Compound	Space group	Functional	Result
NiRhIn2	P4/mmm	r2SCAN	mean Bader basin volume (Ni) 14.1 Å³; mean Bader basin volume (Rh) 17.9 Å³; mean Bader basin volume (In) 15.8 Å³
ordered K1.5Na0.5OsO4	P-3m1, trigonal	r2SCAN	mean Bader basin volume (K) 19.4 Å³; mean Bader basin volume (Na) 8.0 Å³; mean Bader basin volume (Os) 14.0 Å³; mean Bader basin volume (O) 17.5 Å³
C32H20N4	P-1, triclinic	r2SCAN+rVV10	mean Bader basin volume (C) 10.6 Å³; mean Bader basin volume (H) 6.4 Å³; mean Bader basin volume (N) 16.8 Å³
SrY4Se6	Cmcm	r2SCAN+rVV10	mean Bader basin volume (Sr) 19.2 Å³; mean Bader basin volume (Y) 15.7 Å³; mean Bader basin volume (Se) 34.1 Å³
α-VO(HPO4)·2H2O	-	r2SCAN+U+rVV10	mean Bader basin volume (V) 7.1 Å³; mean Bader basin volume (H) 1.7 Å³; mean Bader basin volume (P) 2.8 Å³; mean Bader basin volume (O) 15.3 Å³
BaCuZn	P63/mmc, hexagonal	r2SCAN	mean Bader basin volume (Ba) 29.2 Å³; mean Bader basin volume (Cu) 25.1 Å³; mean Bader basin volume (Zn) 24.8 Å³
ordered Ba0.2Ca0.8Zn	P4/mmm, tetragonal	r2SCAN	mean Bader basin volume (Ba) 29.4 Å³; mean Bader basin volume (Ca) 15.6 Å³; mean Bader basin volume (Zn) 33.7 Å³
YZrSi2	Amm2, orthorhombic	r2SCAN	mean Bader basin volume (Y) 15.2 Å³; mean Bader basin volume (Zr) 17.1 Å³; mean Bader basin volume (Si) 22.9 Å³
BaMnO(BO3)	Pnma, orthorhombic	r2SCAN+U	mean Bader basin volume (Ba) 23.4 Å³; mean Bader basin volume (Mn) 8.4 Å³; mean Bader basin volume (B) 1.6 Å³; mean Bader basin volume (O) 14.0 Å³
Ca2Rh4PdSb3	P-4m2, tetragonal	r2SCAN	mean Bader basin volume (Ca) 14.0 Å³; mean Bader basin volume (Rh) 21.5 Å³; mean Bader basin volume (Pd) 19.4 Å³; mean Bader basin volume (Sb) 23.1 Å³
LaAg2	P6/mmm	r2SCAN	mean Bader basin volume (La) 23.7 Å³; mean Bader basin volume (Ag) 25.3 Å³
Sr2BiScO6	R-3, rhombohedral	r2SCAN	mean Bader basin volume (Sr) 16.6 Å³; mean Bader basin volume (Bi) 11.9 Å³; mean Bader basin volume (Sc) 8.2 Å³; mean Bader basin volume (O) 14.2 Å³